Calculated properties

Calculations on Ti₃NbAl₂N₂ in P3m1, trigonal with DFT (PBEsol) yield a density of states within about 0.2 eV of the Fermi energy of 0.470 states/eV per atom.
Calculations on WTi₂TaC₄ in R3m, rhombohedral (fixed WTi₂VC₄ cell) with HSE06 hybrid DFT yield a density of states within about 0.2 eV of the Fermi energy of 0.256 states/eV per atom.
With v2-sregTM, we obtain for VPd2 in Cmcm (on the lattice of VCu2) a density of states within about 0.2 eV of the Fermi energy of 0.879 states/eV per atom.
With LAK, we obtain for Sc₂TiC₂ in C2/m, monoclinic (fixed Sc₂MnC₂ cell) a density of states within about 0.2 eV of the Fermi energy of 0.492 states/eV per atom.
Calculations on CsCu₄S₃ in P4/mmm, tetragonal with optB88-vdW (remark: doubtful: the average over energy may be far from the value at the Fermi level itself, and can even change the other way) yield a density of states within about 0.2 eV of the Fermi energy of 0.564 states/eV per atom.
With N12, we obtain for YCrNi₆ in P4/mmm, tetragonal a density of states within about 0.2 eV of the Fermi energy of 0.749 states/eV per atom, a spin polarization near the Fermi level of 76.29 % and a highest spin moment of any atom of 1.580 Bohr magnetons.
With HSEsol, we obtain for Zr₂PtPdGa₂ in P-6m2, hexagonal a density of states within about 0.2 eV of the Fermi energy of 0.463 states/eV per atom.
With DFT (PBEsol), we obtain for TiZrVS₆ in P3m1, trigonal a density of states within about 0.2 eV of the Fermi energy of 0.252 states/eV per atom, a spin polarization near the Fermi level of 57.99 % and a highest spin moment of any atom of 1.333 Bohr magnetons.
With LDA (VWN), we obtain for a 2D slab of Ta₂CSeTe (bilayer, 0° twist, Te atop Ta) a density of states within about 0.2 eV of the Fermi energy of 0.184 states/eV per atom.
With TM, we obtain for LiAu2Al in Fm-3m (on the lattice of ZrAu2Al) a density of states within about 0.2 eV of the Fermi energy of 0.290 states/eV per atom and a mean Fermi speed of 11.74 10⁵ m/s.
With r2SCAN meta-GGA, we obtain for AuPbBi in P3m1 a density of states within about 0.2 eV of the Fermi energy of 0.433 states/eV per atom and a mean Fermi speed of 9.925 10⁵ m/s.
Calculations on infinite-layer CaFeO₂ in P4/mmm, tetragonal (pressurized to 4 GPa) with OFR2 (remark: doubtful) yield a density of states within about 0.2 eV of the Fermi energy of 0.415 states/eV per atom and a mean Fermi speed of 3.746 10⁵ m/s.